First-principles data

| Formula | Symmetry | System | Functional | Remark | Result |
|---|---|---|---|---|---|
| bixbyite diindium trioxide | - | Mn diffusing interstitially, +3 charge state, unpaired electrons: 4 | RPA+ on HSE06's orbitals | r2SCAN's barrier changed by +0.40 eV from the smaller supercell to the larger, so it may not be converged in the cell's size; r2SCAN's value in the smaller cell, where this and the later corrections are taken, differs from the larger cell's by 0.40 eV; this method missed its lab check | Em (3D) 0.82 eV |
| SmNdTl2S4 | No. 10 | - | r²SCAN+rVV10 | - | electron effective mass mn* (density of states) 1.6 mₑ; electron effective density of states (Nc) at room temperature 5.2e+19 cm^-3; energy offset of the second conduction band from the first 0.03 eV; hole eff. mass 0.36 mₑ; hole density-of-states effective mass 0.37 mₑ; effective DOS Nv (T = 300 K) 5.7e+18 cm^-3 |
| SrPdCuGa2 | I-4m2 | - | r2SCAN meta-GGA | - | N(EF) 0.39 per eV per atom |
| AlZn2Nb2 | No. 65 | - | r2SCAN meta-GGA | elastically unstable | 11 component of the elastic stiffness tensor in Voigt notation 229 GPa; 12 component of the elastic stiffness tensor in Voigt notation 109 GPa; 13 component of the elastic stiffness tensor in Voigt notation 103 GPa; 22 component of the elastic stiffness tensor in Voigt notation 258 GPa; 23 component of the elastic stiffness tensor in Voigt notation 76.3 GPa; 33 component of the elastic stiffness tensor in Voigt notation 253 GPa |
| IrRh | Pmmn | neutral Rh vacancy, 32-atom cell | r²SCAN+SOC | - | near-Fermi-level density of states (DOS, window half-width ≈ 0.4 eV) 1.059 states/eV per atom |
| GaRuAl | No. 47 | - | r2SCAN meta-GGA | - | frequency of the lowest Γ-point optical mode (negative values denote imaginary frequencies) 152.8 1/cm; dimensionless electron–phonon coupling λel-ph 0.355; mean free path of electrons at room temperature 13.05 nm |
| cobalt(IV) oxide | No. 12 | - | r²SCAN+U+rVV10 | - | largest spin magnetic moment in an atom-centered sphere 1.04 μB |
| HfY14CaON15 | No. 123 | - | r²SCAN+D4 | - | shear modulus G 129 GPa; E 309 GPa |
| Ca4TbO(BO3)3 | Cm | - | r2SCAN meta-GGA | - | 44 component of the elastic stiffness tensor in Voigt notation 28.4 GPa; 55 component of the elastic stiffness tensor in Voigt notation 46.5 GPa; 66 component of the elastic stiffness tensor in Voigt notation 54.5 GPa; 15 component of the elastic stiffness tensor in Voigt notation 4.5 GPa; 25 component of the elastic stiffness tensor in Voigt notation 0.4 GPa; 35 component of the elastic stiffness tensor in Voigt notation 4.6 GPa |
| BaPdAg2 | R-3m | (11-20) surface, 6.9 Å film | r2SCAN meta-GGA | - | surface formation energy 0.81 J/m2 |
| Ca6Se5 | No. 12 | at 600 K | r²SCAN+rVV10 | - | frequency ω at which the normalized cumulative κL of 100 nm grains reaches 50% 71 1/cm; frequency ω at which the normalized cumulative κL of 100 nm grains reaches 90% 128 1/cm |
| Sm3CeN4 | No. 65 | - | HSE06 hybrid DFT | 4f moments left out | maximum absolute local magnetic moment on Ce (atomic-sphere integration) 0.78 μB |
| NaCuThS3 | Cmcm | - | r2SCAN meta-GGA | - | energy above hull (E_hull) 4 meV/atom; cohesion energy 4.90 eV atom⁻¹; density 5.06 g cm⁻³; DFT+SOC formation energy -1.600 eV atom⁻¹ |
| Pb7STe6 | No. 166 | at 8 GPa | r2SCAN meta-GGA | - | unit cell dimension a 4.369 Å; lattice constant c 74.57 Å; density 9.086 g cm⁻³; average nearest-neighbor distance 3.070 Å; shortest Pb–neighbor distance in the first coordination shell 2.910 Å; maximum distance from Pb to its first-shell neighbors 3.122 Å |
| BiPtZr6Sb | No. 174 | - | HSE06 hybrid DFT | - | aggregate compressional wave velocity VP 4.897 km/s; aggregate shear-wave velocity VS 2.762 km/s; elastic Debye temperature θD 325.7 K |
| Ga3Fe2Ti3 | No. 189 | - | r2SCAN meta-GGA | - | n(Ti 3d) per atom summed over filled states 3.0; titanium 3d band centre (filled states only, Fermi level at zero) -1.92 eV; n(Fe 3d) per atom summed over filled states 6.8; iron 3d band centre (filled states only, Fermi level at zero) -2.26 eV; n(Ga 4s) per atom summed over filled states 1.1; gallium 4s band centre (filled states only, Fermi level at zero) -6.92 eV |
| Rh4Cu2B3 | Amm2 | - | r2SCAN meta-GGA | - | shear modulus G 93.0 GPa; E 247 GPa; ν 0.33; density 9.61 g cm⁻³; bulk modulus B 235 GPa; universal anisotropy index A^U 0.24 |
| Sr2Pd2CuGe3 | Pm | - | HSE06 hybrid DFT | - | average volume per atom 21.2 Å^3/atom |
| ZnMg2O3 | No. 12 | - | DFT (PBEsol) | - | formation energy -2.30 eV atom⁻¹ |
| In4MgCa | No. 71 | - | r2SCAN meta-GGA | - | interband imaginary permittivity ε″ at 0.5 eV 33; interband imaginary permittivity ε″ at 0.75 eV 32; interband imaginary permittivity ε″ at 1 eV 47; interband imaginary permittivity ε″ at 1.25 eV 41; interband imaginary permittivity ε″ at 1.5 eV 43; interband imaginary permittivity ε″ at 2 eV 33 |
| GaIn4IrY | No. 123 | - | r2SCAN meta-GGA | - | average volume of yttrium atoms by Bader partitioning 16.5 Å³; average volume of iridium atoms by Bader partitioning 24.3 Å³; average volume of indium atoms by Bader partitioning 22.4 Å³; average volume of gallium atoms by Bader partitioning 23.9 Å³ |
| BiInBa2O6 | No. 123 | P4/mmm order with 33% unlike pairs | PBE0-1/3 | doubtful: it includes the strain energy of another functional's geometry | total-energy difference E − E(ordered Fm-3m) 36.14 meV/atom |
| tantalum(IV) oxide | No. 88 | - | r2SCAN meta-GGA | - | atomisation energy per atom including spin-orbit effects 7.24 eV atom⁻¹ |
| W2Mo2NbCrC6 | Cm | -3.6% biaxial strain in the (001) plane, other dimensions held | HISS | - | near-Fermi-level density of states (DOS, window half-width ≈ 0.4 eV) 0.201 states/eV per atom; strain-induced change in total energy 88.58 meV/atom; average in-plane stress (tensile positive) -42.76 GPa |